crystal & symmetry & theory & vibrational free energy F$_{vib}$ at T = 50 K [meV atom⁻¹] & vibrational free energy F$_{vib}$ at T = 100 K [meV atom⁻¹] & vibrational free energy F$_{vib}$ at T = 200 K [meV atom⁻¹] & vibrational free energy F$_{vib}$ at T = 298 K [meV atom⁻¹] & vibrational free energy F$_{vib}$ at T = 600 K [meV atom⁻¹] & vibrational free energy F$_{vib}$ at T = 1000 K [meV atom⁻¹] \\
\hline
μ-Nb$_6$Co$_7$ & R-3m, No. 166 & DFT (r2SCAN) & 34 & 31 & 15 & -11 & -136 & -360 \\
YBiO$_3$ & R-3, No. 148 & DFT (r2SCAN) & 50 & 47 & 34 & 12 & -95 & -295 \\